Simulation summary

* ZrOTe (P4/nmm, #129): DFT-r2SCAN conventional cell volume 124.3 Å³, number of formula units Z 2
* MnCoNiSe3 (P2_1/m, #11): r2SCAN+rVV10 (remark: doubtful) conventional cell volume (Z = 2) 223.4 Å³
* YScAuIn (F-43m, #216): DFT-r2SCAN unit cell volume 367.8 Å³, number of atoms in the cell 16
* Cr3FeRh4 (I4/mmm, #139): DFT-r2SCAN unit-cell volume 214.7 Å³, number of atoms in the cell 16
* TaVSi (P4/nmm, #129): LAK cell volume (6 atoms) 89.52 Å³
* CaCu3(P2O7)2 (P2_1/c, #14): r2SCAN+U unit cell volume (44 atoms) 493.2 Å³
* Zn4PbGeO8 (C2/m, #12): SevenNet-l3i5+D3(BJ) (machine-learned potential) cell volume V (Z = 2) 325.8 Å³
* Sn5Ge4 (I-4m2, #119): DFT-r2SCAN volume of the conventional unit cell 1061 Å³, number of atoms in the cell 36